Simulation summary

1. HfTiCSb (P6$_3$mc): r²SCAN elastic stiffness C11 194 GPa, elastic stiffness C12 147 GPa, elastic stiffness C13 101 GPa, elastic stiffness C33 255 GPa, elastic stiffness C44 107 GPa
2. C8H5LiO4 (P21/c): r2SCAN+rVV10 elastic stiffness C11 38.1 GPa, elastic stiffness C12 22.0 GPa, elastic stiffness C13 18.4 GPa, elastic stiffness C22 97.4 GPa, elastic stiffness C23 13.8 GPa, elastic stiffness C33 23.1 GPa
3. KFe$_2$(HSeO$_3$)(SeO$_3$)$_3$ (P2): r2SCAN+U elastic stiffness C46 -3.5 GPa
4. Y$_4$BS$_3$ (Cmmm): r²SCAN elastic stiffness C44 51.9 GPa, elastic stiffness C55 88.7 GPa, elastic stiffness C66 52.0 GPa
5. Zn3GeF8 (Cm): r²SCAN (remark: elastically unstable) elastic stiffness C11 54.9 GPa, elastic stiffness C12 24.3 GPa, elastic stiffness C13 16.2 GPa, elastic stiffness C22 80.4 GPa, elastic stiffness C23 8.1 GPa, elastic stiffness C33 31.7 GPa
6. C9H15CoNO7P2 (Cc): r2SCAN+rVV10 elastic stiffness C11 61.8 GPa, elastic stiffness C12 17.7 GPa, elastic stiffness C13 26.7 GPa, elastic stiffness C22 40.3 GPa, elastic stiffness C23 11.1 GPa, elastic stiffness C33 65.7 GPa
7. C$_{10}$H$_{10}$Br$_2$O$_2$ (Cc): r2SCAN+rVV10 elastic stiffness C11 17.5 GPa, elastic stiffness C12 8.8 GPa, elastic stiffness C13 11.6 GPa, elastic stiffness C22 23.6 GPa, elastic stiffness C23 6.8 GPa, elastic stiffness C33 18.8 GPa
8. CuSe$_2$ (Pa$\bar{3}$): r²SCAN elastic stiffness C11 100 GPa, elastic stiffness C12 58.5 GPa, elastic stiffness C44 36.3 GPa
9. NiSc7I12 (R-3): r2SCAN+rVV10 elastic stiffness C11 49.4 GPa, elastic stiffness C12 12.7 GPa, elastic stiffness C13 11.0 GPa, elastic stiffness C33 53.4 GPa, elastic stiffness C44 15.7 GPa, elastic stiffness C14 -1.2 GPa
10. PbMn(PO$_4$)$_2$ (C2/m): r2SCAN+U elastic stiffness C46 -12.5 GPa
11. columbite CaNb$_2$O$_6$: r²SCAN elastic stiffness C11 207 GPa, elastic stiffness C12 64.7 GPa, elastic stiffness C13 111 GPa, elastic stiffness C22 119 GPa, elastic stiffness C23 64.0 GPa, elastic stiffness C33 235 GPa
12. CsNaZnS$_2$ (C2/c): r2SCAN+rVV10 (remark: elastically unstable) elastic stiffness C46 10.4 GPa
13. BaCa$_2$Ag$_3$ (P4/mmm): r²SCAN elastic stiffness C11 50.9 GPa, elastic stiffness C12 24.7 GPa, elastic stiffness C13 27.5 GPa, elastic stiffness C33 55.8 GPa, elastic stiffness C44 16.7 GPa, elastic stiffness C66 19.5 GPa
14. Ba$_3$P$_2$S$_8$ (P$\bar{3}$m1): r2SCAN+rVV10 elastic stiffness C11 66.8 GPa, elastic stiffness C12 29.8 GPa, elastic stiffness C13 15.9 GPa, elastic stiffness C33 104 GPa, elastic stiffness C44 19.0 GPa, elastic stiffness C14 0.4 GPa
15. La3CuO6 (P2/m): r²SCAN elastic stiffness C44 30.3 GPa, elastic stiffness C55 75.4 GPa, elastic stiffness C66 47.0 GPa, elastic stiffness C15 -5.8 GPa, elastic stiffness C25 -7.9 GPa, elastic stiffness C35 -26.1 GPa
16. antiperovskite Fe$_3$SnC (Pm$\bar{3}$m): r²SCAN elastic stiffness C11 279 GPa, elastic stiffness C12 81.3 GPa, elastic stiffness C44 69.1 GPa
17. Mg2GaSbO6 (R3): r²SCAN elastic stiffness C15 11.8 GPa
18. La$_8$Co$_4$In (C2/m): r²SCAN elastic stiffness C44 12.4 GPa, elastic stiffness C55 15.0 GPa, elastic stiffness C66 24.0 GPa, elastic stiffness C15 5.6 GPa, elastic stiffness C25 -3.5 GPa, elastic stiffness C35 -5.3 GPa
19. HfCoB$_4$ (Pbam): r²SCAN elastic stiffness C11 577 GPa, elastic stiffness C12 154 GPa, elastic stiffness C13 127 GPa, elastic stiffness C22 588 GPa, elastic stiffness C23 124 GPa, elastic stiffness C33 477 GPa
20. Ca3Zn4In2 (C2/m): r²SCAN elastic stiffness C46 -7.5 GPa
21. Nb$_3$MoSeS$_7$ (R3m): r2SCAN+rVV10 elastic stiffness C11 187 GPa, elastic stiffness C12 68.8 GPa, elastic stiffness C13 10.9 GPa, elastic stiffness C33 49.1 GPa, elastic stiffness C44 13.0 GPa, elastic stiffness C14 3.0 GPa
22. La$_3$Si$_5$ (Cmcm): r²SCAN elastic stiffness C11 143 GPa, elastic stiffness C12 46.9 GPa, elastic stiffness C13 39.7 GPa, elastic stiffness C22 120 GPa, elastic stiffness C23 52.8 GPa, elastic stiffness C33 162 GPa
23. LaPtAl (P-62m): r²SCAN elastic stiffness C11 116 GPa, elastic stiffness C12 69.3 GPa, elastic stiffness C13 83.3 GPa, elastic stiffness C33 186 GPa, elastic stiffness C44 49.4 GPa
24. wollastonite-2M (CaSiO$_3$): r²SCAN elastic stiffness C46 2.1 GPa
25. stishovite (SiO$_2$): r²SCAN elastic stiffness C11 452 GPa, elastic stiffness C12 203 GPa, elastic stiffness C13 196 GPa, elastic stiffness C33 767 GPa, elastic stiffness C44 257 GPa, elastic stiffness C66 322 GPa [measured: C11 453 GPa (stishovite (rutile structure), 298 K), C12 211 GPa (stishovite (rutile structure), 298 K), C13 203 GPa (stishovite (rutile structure), 298 K), C33 776 GPa (stishovite (rutile structure), 298 K), C44 258 GPa (stishovite, Brillouin scattering), C66 302 GPa (stishovite (rutile structure), 298 K)]
26. HoMg$_2$Cu$_9$ (P6$_3$/mmc): r²SCAN elastic stiffness C11 180 GPa, elastic stiffness C12 83.4 GPa, elastic stiffness C13 77.2 GPa, elastic stiffness C33 193 GPa, elastic stiffness C44 42.5 GPa
27. TaNbV$_2$Ni$_2$ (Amm2): r²SCAN elastic stiffness C11 377 GPa, elastic stiffness C12 145 GPa, elastic stiffness C13 154 GPa, elastic stiffness C22 343 GPa, elastic stiffness C23 152 GPa, elastic stiffness C33 323 GPa
28. C$_6$H$_8$N$_{10}$S$_2$Zn (P$\bar{1}$): r2SCAN+rVV10 elastic stiffness C45 1.2 GPa, elastic stiffness C46 2.5 GPa, elastic stiffness C56 -0.7 GPa
29. Ba6Sc2W3O18 (R-3m): r²SCAN elastic stiffness C11 248 GPa, elastic stiffness C12 81.6 GPa, elastic stiffness C13 68.9 GPa, elastic stiffness C33 205 GPa, elastic stiffness C44 55.5 GPa, elastic stiffness C14 -11.6 GPa
30. Sc$_5$Ge$_2$Sb$_2$ (Cmce): r²SCAN elastic stiffness C11 162 GPa, elastic stiffness C12 46.4 GPa, elastic stiffness C13 42.4 GPa, elastic stiffness C22 149 GPa, elastic stiffness C23 29.6 GPa, elastic stiffness C33 149 GPa
31. ZrS2 (P63mc): r2SCAN+rVV10 and r2SCAN elastic stiffness C11 140 GPa, elastic stiffness C12 29.2 GPa, elastic stiffness C13 9.5 GPa, elastic stiffness C33 34.0 GPa, elastic stiffness C44 6.5 GPa
32. Ca$_2$Zn$_{17}$ (R$\bar{3}$m): r²SCAN elastic stiffness C11 144 GPa, elastic stiffness C12 50.8 GPa, elastic stiffness C13 41.9 GPa, elastic stiffness C33 161 GPa, elastic stiffness C44 43.0 GPa, elastic stiffness C14 -2.3 GPa